Calculations on a Na_Zn-Mg_Zn pair in wurtzite ZnO [P63mc, no. 186] with HSE06 (remark: a level of Mg_Zn–Na_Zn(0) may be missing; shallow levels aren't counted) yield a max. stable charge state of 0 e.
Calculations on a Zn_Si-Zn_Si pair in diamond cubic Si with HSE06 (remark: shallow levels aren't counted) yield a max. stable charge state of 1 e and a minimum stable defect charge q of -2 e.